Calculated properties

Sr₅CaRu₃H₁₈ [Imm2] | the RPA on a reaction (on r2SCAN's orbitals) | RPA decomposition energy per H₂ released 1.86 eV per molecule